Computed values

BaBiCuS₃ (Cmcm)
functional: PET-OMat-S (machine-learned potential)
volume of the unit cell: 588.0 Å³
number of atoms in the cell: 24

Rb₄KTl₃Cl₈ (R3̄m)
functional: r²SCAN+rVV10
volume of the unit cell (hexagonal axes, Z = 3): 1602 Å³

Rh4O3 (I41/amd)
functional: r2SCAN meta-GGA
volume of the unit cell (Z = 4): 349.2 Å³

Sn3SeTe2 (P-3m1)
functional: r2SCAN meta-GGA
volume of the unit cell (6 atoms): 183.3 Å³

ScInSb₂Te₆ (Imm2)
functional: SevenNet-l3i5 (machine-learned potential)
volume of the unit cell: 648.8 Å³
number of formula units Z: 2

CsNiCl₃ (P6₃/mmc)
functional: DFT (PBEsol)
volume of the unit cell: 255.3 Å³
number of atoms in the cell: 10

Nb₂Co₂GaSb (I4̄2d)
functional: r2SCAN meta-GGA
volume of the unit cell: 391.9 Å³
number of atoms in the cell: 24
volume per atom: 16.33 Å³

VMoWNbO₈ (Pmmm)
functional: DFT (PBEsol)
remark: doubtful
volume of the unit cell: 129.8 Å³
number of formula units Z: 1